First-principles data

[LDA] TiTaAl₄ (No. 10): cell volume = 184.1 Å³, number of formula units Z = 2
[r2SCAN+rVV10] cristobalite-type BAsO₄ (No. 82): volume of the conventional unit cell = 134.0 Å³, number of formula units Z = 2
[PBEsol] ZnAl (Fd-3m) (remark: doubtful): conventional cell volume = 254.7 Å³, number of formula units Z = 8
[BEEF-vdW] YNi3Ag2 (P6/mmm): unit-cell volume (6 atoms) = 99.87 Å³